When Sc2Ag3 (I4/mmm) is calculated with rev-vdW-DF2, the unit cell volume (Z = 2) is 190.1 Å³.